Simulation summary

compound; space group; method; volume after relaxation with a machine learning potential [Å^3/atom]; ML-potential energy of formation for structures optimised with the same potential [eV per atom]; energy relative to competing phases from a machine-learning potential at its own optimized geometries [meV atom⁻¹]
scandium(III) selenide (Sc2Se3); C2/c; the learned potential PET-MAD, at its own relaxed structure and not DFT's; 24.15; -1.940; 39
Pt3P2; C2/m; the learned potential PET-MAD, at its own relaxed structure and not DFT's; 16.55; -0.441; 100